First-principles data

| formula | symmetry | functional | remark | net magnetic moment [μB/formula unit] |
|---|---|---|---|---|
| K$_{2}$BaIrO$_{4}$ | I-4m2 | HSE06 | - | 0.00 |
| Cs2CeCl6 (cesium hexachlorocerate(IV)) | Fm-3m, cubic | r²SCAN+rVV10 | - | 0.00 |
| MoRh$_{2}$Co | Cmcm | PBEsol | doubtful | 0.29 |
| Fe$_{2}$PtNi$_{9}$ | P4/mmm | WC | another spin order may be lower | 11.20 |
| NaGa$_{2}$Al$_{2}$ | P4/nmm | r2SCAN | - | 0.00 |
| PdCuAuZn | P4/nmm | r2SCAN | - | 0.00 |
| W$_{8}$AlGe | P4mm | PBE | - | 0.00 |
| Pt$_{2}$FeSi | Fmmm | PBEsol | another spin order may be lower | 2.38 |